{"compound": "zinc-blende MnSe", "method": "r2SCAN meta-GGA", "largest atomic moment [μB]": 4.25, "magnetisation [T]": 0.00, "lead of parallel spins over the best other order [meV per magnetic atom]": -137.1}